| crystal | space group | method | remark | result |
|---|---|---|---|---|
| NaCl-type KBr | - | DFT (PBEsol) | - | volume of the conventional unit cell 281.8 Å³; number of formula units Z 4 |
| tetragonal ScIn2AlN4 | I-4 | DFT-LDA | - | unit cell volume 213.1 Å³; number of formula units Z 2; volume per atom 13.32 Å³ |
| tetragonal HgGa2Se4 | P-42m | HSE06 hybrid DFT | - | unit cell volume 184.1 Å³; number of formula units Z 1; volume per atom 26.30 Å³ |
| anti-CdCl2-type Cs2O | - | PBEsol+D3(BJ) | - | volume of the unit cell (hexagonal axes, 9 atoms) 269.9 Å³ |
| monoclinic ReRh2Pt2 | C2/m | r2SCAN meta-GGA | - | volume of the unit cell 144.3 Å³; number of atoms in the cell 10; volume per atom 14.43 Å³ |
| orthorhombic W3MoN4 | Pmn21 | DFT-LDA | - | unit cell volume (16 atoms) 157.7 Å³ |
| hexagonal Ta6GaAl | P-6m2 | DFT (PBEsol) | - | unit-cell volume 136.7 Å³; number of atoms in the cell 8 |
| Na2TiTeO6 | R3 | r2SCAN+rVV10 | - | volume of the unit cell (hexagonal axes, 30 atoms) 365.4 Å³ |
| trigonal Bi4GeS7 | P-3m1 | vdW-DF-cx | - | volume of the unit cell 295.6 Å³; number of atoms in the cell 12; volume per atom 24.63 Å³ |
| tetragonal La2Ni2In | P4/mbm | PET-MAD-S 1.6 (machine-learned potential) | - | volume of the conventional unit cell (Z = 2) 229.0 Å³ |
| PdInSb | P3m1 | r2SCAN meta-GGA | - | volume of the unit cell (Z = 1) 67.01 Å³ |
| monoclinic Sc5BiSb3Te | Cm | r2SCAN meta-GGA | - | unit-cell volume 517.3 Å³; number of atoms in the cell 20 |
| tetragonal BaSr2Fe2O6 | I4/mmm | PET-OMat-S (machine-learned potential) | not the ground state | unit cell volume (22 atoms) 333.1 Å³ |
| trigonal CsKSSe | P3m1 | SevenNet-0 (machine-learned potential) | - | unit-cell volume 152.6 Å³; number of formula units Z 1 |
| 2H-SiC | P63mc | r2SCAN+rVV10 | - | cell volume V (Z = 2) 41.24 Å³; volume per atom 10.31 Å³ |
| monoclinic K3Cm(PO4)2 | P21/m | r2SCAN meta-GGA | - | cell volume 399.6 Å³; number of atoms in the cell 28; volume per atom 14.27 Å³ |